Simulation summary

tetragonal LaAlGe (space group I4₁md) | r2SCAN | average vibrational frequency of the lanthanum atoms: 111 cm⁻¹ | average vibrational frequency of the aluminum atoms: 255 cm⁻¹ | average vibrational frequency of the germanium atoms: 151 cm⁻¹
tetragonal LaMgSi₂ (space group I4₁/amd) | r2SCAN | average vibrational frequency of the lanthanum atoms: 110 cm⁻¹ | average vibrational frequency of the magnesium atoms: 219 cm⁻¹ | average vibrational frequency of the silicon atoms: 260 cm⁻¹
rhombohedral NdAlO₃ (space group R3̄c) | r2SCAN | average vibrational frequency of the neodymium atoms: 137 cm⁻¹ | average vibrational frequency of the aluminum atoms: 438 cm⁻¹ | average vibrational frequency of the oxygen atoms: 453 cm⁻¹
monoclinic SbO₂F (space group C2/c) | r2SCAN | average vibrational frequency of the antimony atoms: 238 cm⁻¹ | average vibrational frequency of the oxygen atoms: 467 cm⁻¹ | average vibrational frequency of the fluorine atoms: 299 cm⁻¹
orthorhombic Ba₂Sr₂Y₂Cu₆O₁₃ (space group Fmm2) | r2SCAN | average vibrational frequency of the barium atoms: 103 cm⁻¹ | average vibrational frequency of the strontium atoms: 117 cm⁻¹ | average vibrational frequency of the yttrium atoms: 172 cm⁻¹ | average vibrational frequency of the copper atoms: 219 cm⁻¹ | average vibrational frequency of the oxygen atoms: 364 cm⁻¹
monoclinic Ti₄Ge₃Si (space group P2₁/m) | r2SCAN | average vibrational frequency of the titanium atoms: 234 cm⁻¹ | average vibrational frequency of the germanium atoms: 195 cm⁻¹ | average vibrational frequency of the silicon atoms: 325 cm⁻¹
triclinic KVH₂Cl₈ (space group P1̄) | r2SCAN+rVV10 | average vibrational frequency of the potassium atoms: 83 cm⁻¹ | average vibrational frequency of the vanadium atoms: 234 cm⁻¹ | average vibrational frequency of the hydrogen atoms: 1112 cm⁻¹ | average vibrational frequency of the chlorine atoms: 157 cm⁻¹
monoclinic Cr₂(PO₄)(P₂O₇) (space group C2/c) | r2SCAN+U | centroid of the phonon DOS: 513 cm⁻¹ | Θ_D from the first moment of the phonon DOS: 983 K | width of the largest phonon bandgap: 125 cm⁻¹ | vibrational energy at 0 K: 95.3 meV atom⁻¹ | mass-specific isochoric heat capacity at 298 K: 0.676 J/(g K)
orthorhombic CaCl₂ (space group Pnnm) | r2SCAN+rVV10 | average vibrational frequency of the calcium atoms: 185 cm⁻¹ | average vibrational frequency of the chlorine atoms: 148 cm⁻¹
BaMg3Sn2 (space group C2/m) | r2SCAN | average vibrational frequency of the barium atoms: 70 cm⁻¹ | average vibrational frequency of the magnesium atoms: 191 cm⁻¹ | average vibrational frequency of the tin atoms: 96 cm⁻¹
orthorhombic ScAlN₂ (space group Pmc2₁) | r2SCAN | average vibrational frequency of the scandium atoms: 298 cm⁻¹ | average vibrational frequency of the aluminum atoms: 403 cm⁻¹ | average vibrational frequency of the nitrogen atoms: 547 cm⁻¹
Cs2AgI3 (space group Pnma) | r2SCAN+rVV10 | average vibrational frequency of the cesium atoms: 55 cm⁻¹ | average vibrational frequency of the silver atoms: 66 cm⁻¹ | average vibrational frequency of the iodine atoms: 65 cm⁻¹